Simulation summary

Within r2SCAN meta-GGA, SrPd2Si2 (P4/nmm) is found to have a photon-energy span of the hyperbolic band of 0.00 eV, a C* (CIE L*C*h) of 12, a CIE L* of 85, a redness (a*) of 0.00, a color coordinate b* of 12 and a lowest plasma energy ħω_p over all polarisations of 3.54 eV.
Within r2SCAN meta-GGA, ThNiSi2 (Cmcm) is found to have a photon-energy span of the hyperbolic band of 0.00 eV, a C* (CIE L*C*h) of 4, a CIE L* of 77, a redness (a*) of 1, a color coordinate b* of 4 and a lowest plasma energy ħω_p over all polarisations of 3.06 eV.
Mg2AgZn3 (P63/mmc) was studied in r2SCAN meta-GGA, where its photon-energy span of the hyperbolic band equals 0.00 eV, its C* (CIE L*C*h) equals 1, its CIE L* equals 90, its redness (a*) equals 1, its color coordinate b* equals 0.00 and its lowest plasma energy ħω_p over all polarisations equals 5.98 eV.
Mg2Tl (Pnma) was studied in r2SCAN meta-GGA, where its photon-energy span of the hyperbolic band equals 0.00 eV, its C* (CIE L*C*h) equals 1, its CIE L* equals 91, its redness (a*) equals 0.00, its color coordinate b* equals -1 and its lowest plasma energy ħω_p over all polarisations equals 6.12 eV.